Calculated properties

Task: estimate the r2SCAN with HSE06 band edges result for a V_{O} center in tetragonal ordered Hf0.75Zr0.25O2 (space group I-42m, No. 121) (8i site at (0.25, 0.25, 0.35), under the growth conditions most favorable for the defect) (remark: further charges may be stable).
Answer: formation energy with the Fermi level at midgap -1.92 eV

Task: estimate the PBEsol result for cubic Hf-Ni-Pt-Be compound HfNiPtBe3 (space group P213, No. 198).
Answer: modulus of elasticity in shear 108 GPa and Young's modulus E 272 GPa

Task: estimate the r2SCAN result for hexagonal SnNbZr2YC3 (space group P63mc, No. 186).
Answer: crystallographic density D_x 6.86 g/cm³, E_coh 6.81 eV per atom and density of states at the Fermi level 0.28 per eV per atom

Task: estimate the r2SCAN result for the cubic manganese(II) hexafluorotitanate(001) surface (space group Fm-3m, No. 225) (15.8-Å-thick slab).
Answer: surface energy σ 0.30 J/m²